Calculated properties

At the SCAN level, CoCuIn2 (space group P4/mmm) (remark: not the ground state) shows a total magnetic moment of 1.12 μB per formula unit.
At the DFT (PBEsol) level, NaPd2Sb2Y (space group P6_3/mmc) shows a net magnetic moment of 0.00 μB per formula unit.
At the r2SCAN+rVV10 level, Y2CoRu3 (space group R-3m) shows a magnetic moment per formula unit of 0.84 μB.
According to rev-vdW-DF2, BiScSe3 (space group Pnma) has a magnetic moment of 0.00 μB per formula unit.
At the HSE06 hybrid DFT level, MgO5Sn2 (space group Cmc2_1) shows a magnetic moment of 0.00 μB/formula unit.
According to r2SCAN+rVV10, N4Sc3Zr (space group Cmmm) has a total spin moment of 0.00 μB/formula unit.
According to r2SCAN meta-GGA, Co4Si3 (space group P21) (remark: the magnetic order is undecided) has a total magnetic moment of 2.08 μB/formula unit.
According to r2SCAN meta-GGA, AsFeMnRu (space group F-43m) has a magnetic moment of 0.00 μB per formula unit.
According to r2SCAN+U, Li3O8Ti3V (space group C2/m) has a magnetic moment of 0.00 μB/formula unit.
At the r2SCAN meta-GGA level, L12 FePd3 (space group Pm-3m) shows a total spin moment of 4.4 μB per formula unit.
According to r2SCAN+rVV10, NiIn2Sb3 (space group P63/mmc) has a total spin moment per formula unit of 0.00 μB.
According to PBE+U, Ag2O3V (space group P2_1/c) (remark: another spin order may be lower) has a magnetic moment of 1.00 μB per formula unit.
At the AM05 level, AlIn2O6Ti (space group R3) (remark: another spin order may be lower) shows a net magnetic moment of 0.80 μB per formula unit.
According to DFT (PBE), Fe2MnO6Si (space group P-1) has a total magnetic moment of 0.00 μB per formula unit.
At the r2SCAN+U level, Li2O13V5 (space group P1) (remark: the magnetic order is undecided) shows a net magnetic moment of 1.0 μB per formula unit.
At the r2SCAN+U level, MnO6Pa2 (space group Immm) shows a total magnetic moment per formula unit of 0.00 μB.
At the r2SCAN+rVV10 level, GdHg30NaS24Se8 (space group Cm) (remark: the magnetic order is undecided) shows a total spin moment of 7.00 μB/formula unit.
At the r2SCAN+rVV10 level, OSSn (space group Pm) shows a net magnetic moment of 0.00 μB per formula unit.
At the r2SCAN+rVV10 level, GeMnTe2 (space group Pmn2_1) shows a total spin moment of 0.00 μB/formula unit.
At the r2SCAN meta-GGA level, Heusler GeMnRh2 shows a magnetic moment of 5.01 μB/formula unit.
At the r2SCAN meta-GGA level, CrIr17La27 (space group P1) (remark: the magnetic order is undecided) shows a total spin moment of 0.00 μB/formula unit.
According to r2SCAN meta-GGA, HfTi3Sn8O16 (space group C222) has a total magnetic moment of 0.00 μB per formula unit.
According to AM05, Cl2Cu3IN (space group Pm) (remark: another spin order may be lower) has a magnetic moment of 0.80 μB/formula unit.
At the HSE06 hybrid DFT level, As2Fe4Sc (space group P4_2/mnm) shows a magnetic moment per formula unit of 10.47 μB.